compound & symmetry & system & functional & remark & result \\
\hline
AlLa₂Si & Pmc2₁ & - & r²SCAN & - & zz component of the Al electric-field-gradient tensor in its principal axis system 1.22 ×10²¹ V/m²; EFG asymmetry (Al) 0.92; Al quadrupolar coupling magnitude 4.33 MHz; zz component of the Si electric-field-gradient tensor in its principal axis system -1.26 ×10²¹ V/m²; EFG asymmetry (Si) 0.72 \\
BiRhS & P213 & - & r2SCAN with spin–orbit coupling & The undoped crystal's own electrons and holes change the coefficient by 10 μV/K or more up to 10¹⁹ per cm³ at 600 K and up to 10²⁰ at 900 K, and the second set's often at heavier doping and lower temperature too. Those values hang on the gap, and on giving electrons and holes the same relaxation time. r2SCAN usually makes a gap too narrow. HSE06 gives these bands a gap of 0.74 eV & ni at room temperature 1.2e+16 cm⁻³; ni at 600 K 3.2e+18 cm⁻³; ni at 900 K 2.8e+19 cm⁻³ \\
LaRh (111)/CaO (100) stack & - & - & r2SCAN+rVV10 & this method failed a lab check: work of separation & work of separation 0.709 J m⁻² \\
Fe₂SSe₃ & Pm & (001) face, Se termination above Fe and S, from the bulk band edges & HSE & - & E_vac − E_CBM 3.68 eV \\
Se₈TaZr₃ & R3̄m & nanosheet, 2L & r2SCAN+rVV10 & - & cleavage energy Ecl 0.30 J m⁻² \\
Ge3Pb6C & R3m & - & GGA-PBEsol & - & lowest zone-center optical phonon frequency (negative if imaginary) 13.24 cm^-1 \\
interface of β-Al₀.₇₅Ga₁.₂₅O₃ with β-Ga₂O₃ grown on β-Al₀.₇₅Ga₁.₂₅O₃(2̄01) & - & - & a dielectric-dependent hybrid with spin–orbit coupling & - & band offset CBM(second layer) − CBM(first layer) -0.597 eV; computed bandgap of the first layer 5.946 eV; computed bandgap of the second layer 5.210 eV \\
F₂HgITl & P2₁/m & - & r2SCAN+rVV10 & - & minimum mercury–fluorine bond distance d_min 2.21 Å; minimum thallium–fluorine bond distance d_min 2.54 Å; minimum mercury–iodine bond distance d_min 2.68 Å \\